Simulation summary

compound, space group, theory, result, experimental value
Fr2LiCr3F12, R-3m, r²SCAN+U shifted to the HSE06 gap, RI at 589 nm (polarization ⊥ c) 1.55; real part of the refractive index for E ∥ c at 589 nm 1.59, -
Li6CaCeO6, P-31c, r²SCAN shifted to the HSE06 gap, RI at 589 nm (polarization ⊥ c) 1.80; real part of the refractive index for E ∥ c at 589 nm 1.84, -
Sr3LuRhO6, R-3c, r²SCAN shifted to the HSE06 gap, RI at 589 nm (polarization ⊥ c) 2.04; real part of the refractive index for E ∥ c at 589 nm 2.17, -
P4O7Se, P-1, r²SCAN+rVV10 shifted to the HSE06 gap, "refractive index at 589 nm for light polarized at 42° to a 1.74; n (λ = 589 nm, E at 31° to b) 1.82; refractive index at 589 nm at 23° to the c axis 2.00", -
C8H13NO3, P-1, r²SCAN+rVV10 shifted to the HSE06 gap, "n (λ = 589 nm, E at 22° to b) 1.58; refractive index at 589 nm at 30° to the c axis 1.60; refractive index at 589 nm for light polarized at 52° to a 1.75", -
La3Mg2Sb3O14, R-3m, r²SCAN shifted to the HSE06 gap, RI at 589 nm (polarization ⊥ c) 1.95; real part of the refractive index for E ∥ c at 589 nm 1.96, -
Cs2Mg(H2P2O7)2·2H2O, P-1, r²SCAN shifted to the HSE06 gap, "refractive index at 589 nm for light polarized at 45° to a 1.52; n (λ = 589 nm, E at 45° to b) 1.53; refractive index at 589 nm at 22° to the c axis 1.56", -
Dy2NpN4, Pbam, r²SCAN shifted to the HSE06 gap, RI at 589 nm (along a) 2.85; index of refraction for b-polarized light (589 nm) 2.90; real part of the refractive index for E ∥ c at 589 nm 2.86, -
Na2CuNiF6, P21/c, r²SCAN+U shifted to the HSE06 gap, "refractive index at 589 nm at 48° to the c axis 1.45; refractive index at 589 nm for light polarized at 18° to a 1.50; n (λ = 589 nm, E at 7° to b) 1.50", -
K2PtNp3O12, R-3m, r²SCAN shifted to the HSE06 gap, RI at 589 nm (polarization ⊥ c) 2.29; real part of the refractive index for E ∥ c at 589 nm 2.39, -
KGdO2, P63/mmc, r²SCAN shifted to the HSE06 gap, RI at 589 nm (polarization ⊥ c) 1.91; real part of the refractive index for E ∥ c at 589 nm 1.81, -
Gd2MgO2Se2, P42/nmc, r²SCAN shifted to the HSE06 gap, RI at 589 nm (polarization ⊥ c) 2.43; real part of the refractive index for E ∥ c at 589 nm 2.32, -
LaIBrF, R3m, r²SCAN shifted to the HSE06 gap with spin–orbit coupling, RI at 589 nm (polarization ⊥ c) 2.04; real part of the refractive index for E ∥ c at 589 nm 2.06, -
C20H28N4NiO14, P-1, r²SCAN+rVV10 shifted to the HSE06 gap, "refractive index at 589 nm for light polarized at 23° to a 1.54; refractive index at 589 nm at 10° to the c axis 1.78; n (λ = 589 nm, E at 38° to b) 1.90", -
ordered Hg0.5Zn0.5Te, Pna21, r²SCAN shifted to the HSE06 gap with spin–orbit coupling, RI at 589 nm (along a) 3.31; index of refraction for b-polarized light (589 nm) 3.35; real part of the refractive index for E ∥ c at 589 nm 3.38, -
C4HF3N2O, P21/c, r²SCAN+rVV10 shifted to the HSE06 gap, refractive index at 589 nm for light polarized at 38° to a 1.59; index of refraction for b-polarized light (589 nm) 1.76; refractive index at 589 nm at 48° to the c axis 1.91, -
LiGdO2, P21/c, r²SCAN shifted to the HSE06 gap, index of refraction for b-polarized light (589 nm) 1.89; n(589 nm) nearly ⊥ bc 1.89; refractive index at 589 nm at 10° to the c axis 1.92, -
CrN, Immm, r²SCAN shifted to the HSE06 gap, RI at 589 nm (along a) 4.77; index of refraction for b-polarized light (589 nm) 5.33; real part of the refractive index for E ∥ c at 589 nm 4.24, "CrN (Fm-3m): refractive index = 1.292 (film, at 193 nm), refractive index = 1.6 (film, at 248 nm)"
C17H20AlNS, P-1, r²SCAN+rVV10 shifted to the HSE06 gap, "refractive index at 589 nm at 58° to the c axis 1.61; refractive index at 589 nm for light polarized at 27° to a 1.88; n (λ = 589 nm, E at 24° to b) 2.16", -
PaCl4F, I4/m, r²SCAN+rVV10 shifted to the HSE06 gap, RI at 589 nm (polarization ⊥ c) 1.96; real part of the refractive index for E ∥ c at 589 nm 1.63, -
NaIO3, Pnma, r²SCAN shifted to the HSE06 gap, RI at 589 nm (along a) 1.77; index of refraction for b-polarized light (589 nm) 1.98; real part of the refractive index for E ∥ c at 589 nm 1.98, "refractive index = 1.74 (orthorhombic, at 589 nm, greatest principal value), refractive index = 1.63 (orthorhombic, at 589 nm, middle principal value)"
NaVI4, P-1, r²SCAN+U+rVV10 shifted to the HSE06 gap, "refractive index at 589 nm for light polarized at 24° to a 1.98; n (λ = 589 nm, E at 33° to b) 2.15; refractive index at 589 nm at 28° to the c axis 2.35", -
ordered Ba3AsSe0.5S0.5, P21/c, r²SCAN+rVV10 shifted to the HSE06 gap, refractive index at 589 nm for light polarized at 3° to a 3.14; index of refraction for b-polarized light (589 nm) 3.13; principal refractive index at 589 nm (axis nearly normal to the ab plane) 3.19, -
Sr6YRh(BO3)6, R-3, r²SCAN shifted to the HSE06 gap, RI at 589 nm (polarization ⊥ c) 1.79; real part of the refractive index for E ∥ c at 589 nm 1.81, -
NpH2Br6, Pnnm, r²SCAN+rVV10 shifted to the HSE06 gap, RI at 589 nm (along a) 2.12; index of refraction for b-polarized light (589 nm) 2.06; real part of the refractive index for E ∥ c at 589 nm 1.87, -
C12H6N2S4, P21/c, r²SCAN+rVV10 shifted to the HSE06 gap, refractive index at 589 nm for light polarized at 46° to a 2.15; refractive index at 589 nm at 22° to the c axis 2.20; index of refraction for b-polarized light (589 nm) 3.32, -
LaAcInN3, P21/m, r²SCAN shifted to the HSE06 gap, refractive index at 589 nm at 37° to the c axis 2.95; index of refraction for b-polarized light (589 nm) 3.06; refractive index at 589 nm for light polarized at 31° to a 3.12, -
serpentine Ni3Ge2O5(OH)4, P31m, r²SCAN+U+rVV10 shifted to the HSE06 gap, RI at 589 nm (polarization ⊥ c) 1.76; real part of the refractive index for E ∥ c at 589 nm 1.78, -
Ba2Ca(PO4)2, C2/m, r²SCAN shifted to the HSE06 gap, refractive index at 589 nm at 10° to the c axis 1.62; index of refraction for b-polarized light (589 nm) 1.62; refractive index at 589 nm for light polarized at 25° to a 1.63, -
LiCa2Fe2N3, C2/c, r²SCAN shifted to the HSE06 gap, index of refraction for b-polarized light (589 nm) 3.04; refractive index at 589 nm at 43° to the c axis 3.13; refractive index at 589 nm for light polarized at 39° to a 4.06, -
Ca3UP4, P2/c, r²SCAN shifted to the HSE06 gap, refractive index at 589 nm at 30° to the c axis 3.28; refractive index at 589 nm for light polarized at 50° to a 4.21; index of refraction for b-polarized light (589 nm) 4.56, -
BaBO2(OH), P21/c, r²SCAN shifted to the HSE06 gap, refractive index at 589 nm at 27° to the c axis 1.61; index of refraction for b-polarized light (589 nm) 1.66; refractive index at 589 nm for light polarized at 53° to a 1.67, -